DFT results

Q: What does r²SCAN with HSE06's shift give for glassy Ge–Te–Se (37 at.% Ge, 6 at.% Te and 57 at.% Se) (remark: a learned potential made the glass)?
A: The refractive index at 1550 nm is 2.744.